Simulation summary

| crystal | space group | method | result |
|---|---|---|---|
| TiMo7 | P2/m | DFT-PBEsol | cell volume 122.6 Å³; number of formula units Z 1 |
| monoclinic CuScW2O8 | C2/c | DFT-PBEsol | unit cell volume 539.2 Å³; number of atoms in the cell 48 |
| Pt (platinum) | - | DFT-PBEsol | unit cell volume (4 atoms) 60.08 Å³; volume per atom 15.02 Å³ |
| monoclinic V2O3(OH) | Pm | r²SCAN+U+rVV10 | volume of the unit cell (7 atoms) 62.93 Å³; volume per atom 8.990 Å³ |
| orthorhombic HoTl4In5 | Cmmm | DFT (r2SCAN) | unit cell volume 550.8 Å³; number of atoms in the cell 20 |
| monoclinic Sr3UPu2P6 | C2/m | r²SCAN+rVV10 | cell volume V 618.7 Å³; number of atoms in the cell 24 |
| rhombohedral Al2H | R-3m | PET-OMAD-S (machine-learned potential) | volume of the conventional unit cell (hexagonal axes) 104.4 Å³; number of formula units Z 3; volume per atom 11.60 Å³ |
| monoclinic Rb2In2As2O | C2/m | LAK | cell volume (14 atoms) 400.6 Å³; volume per atom 28.62 Å³ |
| triclinic Bi5SbWO12 | P1 | CHGNet 0.3.0 (machine-learned potential) | unit cell volume 302.5 Å³; number of formula units Z 1 |
| tetragonal BaZn2PtAu | I4mm | r²SCAN+SOC | conventional cell volume (10 atoms) 217.4 Å³; volume per atom 21.74 Å³ |
| trigonal PtSeS | P3m1 | r²SCAN+D4 | unit cell volume (3 atoms) 60.30 Å³ |
| villiaumite (sodium fluoride) | - | DFT-PBEsol | cell volume V 100.3 Å³; number of atoms in the cell 8; volume per atom 12.53 Å³ |
| tetragonal BaSc4Au3Pb | P4/nmm | DFT (r2SCAN) | volume of the conventional unit cell (Z = 2) 444.2 Å³ |
| orthorhombic LuBiO3 | Pna2_1 | DFT (r2SCAN) | conventional cell volume 296.2 Å³; number of formula units Z 4 |
| monoclinic NaCr5S8 | Cm | DFT (r2SCAN) | unit-cell volume (28 atoms) 509.3 Å³ |
| trigonal K2Sb2TiS6 | P-3 | DFT-PBEsol | cell volume V (11 atoms) 276.8 Å³ |
| zinc-blende mercuric oxide | - | SCAN | unit-cell volume 142.4 Å³; number of atoms in the cell 8; volume per atom 17.80 Å³ |
| Ru3Pt2Ni | Cm | DFT (r2SCAN) | cell volume 164.2 Å³; number of atoms in the cell 12 |
| monoclinic PdGeTe3 | C2/m | r²SCAN+rVV10 | unit cell volume 605.4 Å³; number of atoms in the cell 20; volume per atom 30.27 Å³ |
| HfSiO4 | P-3m1 | DFT-PBEsol | volume of the unit cell 270.3 Å³; number of formula units Z 2 |
| trigonal MoCo2Au2 | P-3m1 | rev-vdW-DF2 | volume of the unit cell (5 atoms) 72.89 Å³; volume per atom 14.58 Å³ |
| monoclinic SnGe2O6 | C2/c | DFT-PBEsol | unit cell volume (36 atoms) 481.0 Å³ |
| Cs2VF6 | Cmcm | PBE+U | unit cell volume 706.7 Å³; number of formula units Z 4 |
| monoclinic BeCuGaSe3 | Cm | PET-OMAD-S+D3(BJ) (machine-learned potential) | volume of the unit cell 229.9 Å³; number of atoms in the cell 12 |